| Formula | Symmetry | Theory | Result | experiment |
|---|---|---|---|---|
| maricite-type AgMgVO4 | - | r²SCAN | shear modulus 42.5 GPa; Young modulus 113 GPa; Poisson ratio (ν) 0.32; calculated density 4.90 g/cm³; bulk modulus 106 GPa; universal elastic anisotropy index 0.26 | - |
| tetragonal Mn4RuGa5 | P4/m | r²SCAN | shear modulus 61 GPa; Young modulus 154 GPa | - |
| CuVO3 | Cm | r²SCAN | shear modulus 12.3 GPa; Young modulus 30.2 GPa; Poisson ratio (ν) 0.23; calculated density 3.70 g/cm³; bulk modulus 10.8 GPa; universal elastic anisotropy index 10 | - |
| rhombohedral Zr2AsSe2 | R-3m | r2SCAN+rVV10 | shear modulus 29.6 GPa; Young modulus 73.7 GPa; Poisson ratio (ν) 0.25; calculated density 5.92 g/cm³; bulk modulus 43.4 GPa; universal elastic anisotropy index 2.2 | - |
| Mn5Fe5Ga2 | C2/m | r²SCAN | shear modulus 55.4 GPa; Young modulus 144 GPa; Poisson ratio (ν) 0.30; calculated density 7.36 g/cm³; bulk modulus 117 GPa; universal elastic anisotropy index 2.8 | - |
| hexagonal Cr4GaGeC2 | P6_3/mmc | r²SCAN | shear modulus 86 GPa | - |
| orthorhombic SnSiP3 | Pnma | r²SCAN | shear modulus 38.3 GPa; Young modulus 95.5 GPa; Poisson ratio (ν) 0.25; calculated density 3.74 g/cm³; bulk modulus 60.9 GPa; universal elastic anisotropy index 0.64 | - |
| CuGaSiSe4 | I-4 | r2SCAN+rVV10 | shear modulus 28 GPa; Young modulus 70 GPa | - |
| tetragonal BaCo2P4 | I4/mmm | r²SCAN | shear modulus 67.1 GPa; Young modulus 167 GPa; Poisson ratio (ν) 0.25; calculated density 5.22 g/cm³; bulk modulus 110 GPa; universal elastic anisotropy index 0.14 | - |
| hexagonal Y2Mg6Zr | P6/mmm | r²SCAN | shear modulus 29.1 GPa; Young modulus 72.0 GPa; Poisson ratio (ν) 0.24; calculated density 3.08 g/cm³; bulk modulus 45.0 GPa; universal elastic anisotropy index 0.56 | - |
| Ti6N | P-31m | r²SCAN | shear modulus 77.5 GPa; Young modulus 196 GPa; Poisson ratio (ν) 0.27; calculated density 4.65 g/cm³; bulk modulus 140 GPa; universal elastic anisotropy index 0.20 | - |
| Ag3CrF7 | Cm | r2SCAN+U | shear modulus 14.4 GPa; Young modulus 40.0 GPa; Poisson ratio (ν) 0.39; calculated density 5.68 g/cm³; bulk modulus 58.4 GPa; universal elastic anisotropy index 0.87 | - |
| cubic Sc2RhIr | Fm-3m | r²SCAN | shear modulus 68.9 GPa; Young modulus 182 GPa; Poisson ratio (ν) 0.32; calculated density 9.66 g/cm³; bulk modulus 166 GPa; universal elastic anisotropy index 0.02 | - |
| tetragonal TiRh2Pt | P4/mmm | r²SCAN | shear modulus 151 GPa; Young modulus 379 GPa; Poisson ratio (ν) 0.26; calculated density 13.1 g/cm³; bulk modulus 259 GPa; universal elastic anisotropy index 0.34 | - |
| trigonal Te3Se | P3_121 | r2SCAN+rVV10 | shear modulus 15 GPa; Young modulus 37 GPa | - |
| C5H8BrIN2OS | P-1 | r2SCAN+rVV10 | shear modulus 6.0 GPa; Young modulus 15.6 GPa; Poisson ratio (ν) 0.30; calculated density 2.40 g/cm³; bulk modulus 11.4 GPa; universal elastic anisotropy index 5.1 | - |
| Ta7In | Cmmm | r²SCAN | shear modulus 68.3 GPa; Young modulus 182 GPa; Poisson ratio (ν) 0.33; calculated density 15.6 g/cm³; bulk modulus 184 GPa; universal elastic anisotropy index 0.26 | - |
| Cr3S4-type FeTi2S4 | C2/m | r²SCAN | shear modulus 50.3 GPa; Young modulus 122 GPa; Poisson ratio (ν) 0.22; calculated density 3.92 g/cm³; bulk modulus 71.5 GPa; universal elastic anisotropy index 0.28 | density 3.95 g/cm³ (heideite) |
| tetragonal LiZn2InS4 | I-42m | r2SCAN+rVV10 | shear modulus 25 GPa; Young modulus 66 GPa | - |
| ScHfAg | Cmcm | r²SCAN | shear modulus 35.4 GPa; Young modulus 94.0 GPa; Poisson ratio (ν) 0.33; calculated density 8.87 g/cm³; bulk modulus 90.9 GPa; universal elastic anisotropy index 0.64 | - |
| hexagonal Y3Mg3AuZn2 | P-62m | r²SCAN | shear modulus 31.0 GPa; Young modulus 80.0 GPa; Poisson ratio (ν) 0.29; calculated density 5.43 g/cm³; bulk modulus 64.0 GPa; universal elastic anisotropy index 1.8 | - |
| orthorhombic NiPSe | Pbcn | r2SCAN+rVV10 | shear modulus 47 GPa; Young modulus 114 GPa | - |
| hexagonal Ba3Mn2HfO9 | P6_3/mmc | r2SCAN+U | shear modulus 88.9 GPa; Young modulus 222 GPa; Poisson ratio (ν) 0.25; calculated density 7.04 g/cm³; bulk modulus 146 GPa; universal elastic anisotropy index 0.07 | - |
| tetragonal Hf3VRu4 | P4/mmm | r²SCAN | shear modulus 103 GPa; Young modulus 267 GPa; Poisson ratio (ν) 0.29; calculated density 12.8 g/cm³; bulk modulus 215 GPa; universal elastic anisotropy index 0.26 | - |
| monoclinic Ca3Cu2Zn4 | C2/m | r²SCAN | shear modulus 17.8 GPa; Young modulus 47.7 GPa; Poisson ratio (ν) 0.34; calculated density 4.57 g/cm³; bulk modulus 49.1 GPa; universal elastic anisotropy index 0.80 | - |
| tetragonal MnPd14Sb | P4/mmm | r²SCAN | shear modulus 45.0 GPa; Young modulus 124 GPa; Poisson ratio (ν) 0.38; calculated density 11.4 g/cm³; bulk modulus 175 GPa; universal elastic anisotropy index 2.2 | - |
| Sr2Mg3Zn | R-3m | r²SCAN | shear modulus 17.6 GPa; Young modulus 44.1 GPa; Poisson ratio (ν) 0.25; calculated density 3.00 g/cm³; bulk modulus 29.2 GPa; universal elastic anisotropy index 0.47 | - |
| tetragonal Ti2FeGa2 | I4_1/amd | r²SCAN | shear modulus 83.8 GPa; Young modulus 201 GPa; Poisson ratio (ν) 0.20; calculated density 6.36 g/cm³; bulk modulus 112 GPa; universal elastic anisotropy index 0.07 | - |
| orthorhombic YFeOs | Cmcm | r²SCAN | shear modulus 58 GPa; Young modulus 154 GPa | - |
| K4CdAs2 | R-3m | r2SCAN+rVV10 | shear modulus 8.0 GPa; Young modulus 20.7 GPa; Poisson ratio (ν) 0.30; calculated density 2.64 g/cm³; bulk modulus 16.9 GPa; universal elastic anisotropy index 1.3 | - |
| monoclinic La2RhCu | P2_1/m | r²SCAN | shear modulus 11 GPa; Young modulus 32 GPa | - |
| Sc2S3 | C2/m | r2SCAN+rVV10 | shear modulus 45 GPa; Young modulus 109 GPa | - |